- LiAgH2O2 (Pma2, #28): PW91 volume of the unit cell 121.7 Å³, number of formula units Z 2, volume per atom 10.14 Å³
- EuNdC5 (C2/c, #15): PBE+U volume of the unit cell 841.1 Å³, number of formula units Z 8, volume per atom 15.02 Å³
- NbBr5 (P-1, #2): B3LYP (remark: it relaxed far from the starting structure) volume of the unit cell (12 atoms) 1461 Å³, volume per atom 121.7 Å³
- NiCuGa (Amm2): HSE06 volume of the unit cell 171.3 Å³, number of formula units Z 4
- MoMnP (P21/m, #11): r²SCAN volume of the unit cell (Z = 4) 162.0 Å³
- Hf2Ir (I4/mcm, #140): PET-OMAD-S (machine-learned potential) volume of the unit cell 231.4 Å³, number of atoms in the cell 12, volume per atom 19.28 Å³
- Sc2AlB5N8 (Cm, #8): PET-OMat-S (machine-learned potential) volume of the unit cell (Z = 2) 287.3 Å³, volume per atom 8.977 Å³
- Sc11RhW12O48 (P2/m, #10): r²SCAN+U volume of the unit cell 838.1 Å³, number of formula units Z 1
- TaMoSe3Te (P3m1, #156): HSE06+D3(BJ) volume of the unit cell (6 atoms) 123.7 Å³
- MgCd2Te3 (Cc, #9): r²SCAN+rVV10 volume of the unit cell 821.3 Å³, number of formula units Z 4, volume per atom 34.22 Å³
- La3CSb (Pm-3m, #221): r²SCAN+rVV10 volume of the unit cell 137.8 Å³, number of atoms in the cell 5, volume per atom 27.56 Å³
- Cs3RbAu2Bi2 (Pm, #6): r²SCAN+rVV10 volume of the unit cell (8 atoms) 332.2 Å³